CmFeC₂ (Amm2) was studied in DFT-r2SCAN, where its bulk resistivity times mean free path along the axis where the product is largest equals 280 ×10⁻¹⁶ Ω m².